Computed values

According to r2SCAN+U, FeRuF8 (C2/m, #12) has a density of 3.29 g/cm³ and an energy above competing phases of 7 meV/atom.
According to r2SCAN meta-GGA, Ca3Ni5O12 (R3) has a density of 4.77 g/cm³, an energy above competing phases of 99 meV/atom and a cohesive energy of 4.80 eV/atom.
At the r2SCAN meta-GGA level, SrAg2Ge2 (I4/mmm, #139) shows a density of 6.93 g/cm³, an energy above competing phases of -20 meV/atom, a cohesive energy of 3.42 eV/atom and a states at Fermi level of 0.29 per eV per atom.
According to r2SCAN meta-GGA, cubic CeP2O7 has a density of 3.01 g/cm³, an energy above competing phases of 8 meV/atom and a cohesive energy of 5.85 eV/atom.
At the r2SCAN+rVV10 level, KNi5Sb2 (R-3m, #166) shows a density of 6.67 g/cm³, an energy above competing phases of 49 meV/atom, a cohesive energy of 4.04 eV/atom and a states at Fermi level of 0.59 per eV per atom.
According to r2SCAN+rVV10, IrReAs2Te2 (P21, #4) has a density of 10.71 g/cm³, an energy above competing phases of 184 meV/atom and a cohesive energy of 4.63 eV/atom.
At the DFT (PBEsol) level, NbTa2CN2 (P-6m2, #187) shows a density of 12.64 g/cm³, a mean distance to the nearest neighbour of 2.216 Å, a lattice constant a of 2.961 Å, a lattice constant c of 8.559 Å and a mean distance from the Ta site to its 6 nearest neighbours of 2.233 Å.
According to r2SCAN meta-GGA, Sr2NiSbO6 (R-3, #148) has a density of 6.23 g/cm³, an energy above competing phases of 45 meV/atom, a cohesive energy of 4.94 eV/atom and a states at Fermi level of 0.18 per eV per atom.
According to r2SCAN+rVV10, Na4CaBi2 (R-3m, #166) has a density of 4.41 g/cm³, an energy above competing phases of 33 meV/atom and a cohesive energy of 2.30 eV/atom.
According to r2SCAN meta-GGA, titanium monohydride (P63/mmc, #194) has a density of 4.38 g/cm³, a cohesive energy of 3.82 eV/atom and a states at Fermi level of 0.842 per eV per atom.
According to r2SCAN+rVV10, ScTeCl (Cmcm, #63) has a density of 4.16 g/cm³, an energy above competing phases of 38 meV/atom and a cohesive energy of 4.56 eV/atom.
According to r2SCAN meta-GGA, scandium chromate (R-3, #148) has a density of 2.50 g/cm³, an energy above competing phases of -95 meV/atom and a cohesive energy of 5.51 eV/atom.
At the r2SCAN meta-GGA level, Ta5N6 (P63/mcm, #193) shows a density of 13.53 g/cm³, an energy above competing phases of 18 meV/atom, a cohesive energy of 7.54 eV/atom and a states at Fermi level of 0.354 per eV per atom.
At the r2SCAN+rVV10 level, LiAgF6 (R-3, #148) shows a density of 4.17 g/cm³, an energy above competing phases of -17 meV/atom and a cohesive energy of 2.74 eV/atom.
According to r2SCAN meta-GGA, ScFe2Co3 (R3m, #160) has a density of 7.18 g/cm³, an energy above competing phases of 98 meV/atom, a cohesive energy of 4.74 eV/atom and a states at Fermi level of 0.71 per eV per atom.
At the DFT (PBE) level, Cu5Si2S7 (C2) shows a density of 3.92 g/cm³, a cohesive energy of 3.78 eV/atom and a states at Fermi level of 0.30 per eV per atom. Experiment gives Cu5Si2S7 (monoclinic) a density of 4.1 g/cm³.
At the DFT (PBE) level, AgSn2Se3 (C2/m, #12) shows a density of 6.45 g/cm³, an energy above competing phases of 18 meV/atom, a cohesive energy of 3.11 eV/atom and a states at Fermi level of 0.46 per eV per atom.
At the r2SCAN+rVV10 level, HgIn2Se2 (P-6m2) shows a density of 6.36 g/cm³, an energy above competing phases of 56 meV/atom and a cohesive energy of 2.76 eV/atom.
According to r2SCAN meta-GGA, Na2LiNbO4 (P21) has a density of 3.07 g/cm³ and a cohesive energy of 5.14 eV/atom.
According to r2SCAN+rVV10, K2SnGeF6 (Pm, #6) has a density of 3.50 g/cm³, an energy above competing phases of 51 meV/atom and a cohesive energy of 4.14 eV/atom.
According to r2SCAN meta-GGA, ThOs2SiC (Cmcm) has a density of 13.59 g/cm³, an energy above competing phases of -52 meV/atom, a cohesive energy of 7.48 eV/atom and a states at Fermi level of 0.34 per eV per atom.
At the DFT (PBEsol) level, LiAuO2 (C2/m, #12) shows a density of 8.75 g/cm³.
At the r2SCAN meta-GGA level, Y2SnSe (R-3m, #166) shows a density of 5.70 g/cm³, an energy above competing phases of 33 meV/atom, a cohesive energy of 4.95 eV/atom and a states at Fermi level of 0.23 per eV per atom.
At the r2SCAN meta-GGA level, Lu2IrAl3 (P63/mmc, #194) shows a density of 9.53 g/cm³, a cohesive energy of 5.28 eV/atom and a states at Fermi level of 0.36 per eV per atom.